DFT results

[DFT-r2SCAN] hexagonal NaSc2S3 [P6_3/mmc, hexagonal]: intrinsic London penetration depth from r²SCAN, with any correction for spin-orbit coupling = 75 nm, r2SCAN superconducting coherence length in the clean limit, including any spin-orbit correction = 2481 nm, λ × mean-squared phonon energy from r2SCAN (SOC correction included, if any) = 222 meV², logarithmic average phonon frequency ω_log in r2SCAN, including any spin-orbit correction = 22.0 meV